When a film, in (010) orientation, of Mg2CuNiGe2 (thickness ≈ 12 Å, indexed as {001} in the underlying tetragonal cell) is calculated with HSE06 hybrid DFT, the theoretical electronic band gap is 0.00 eV.

When FeGaO3 (Pna21) is measured, the band gap is 2.7 eV (approximate value, photocatalyst sample). When FeGaO3 (gallium ferrite) in P1, triclinic is calculated with HSE06 hybrid DFT, the theoretical electronic band gap is 3.57 eV.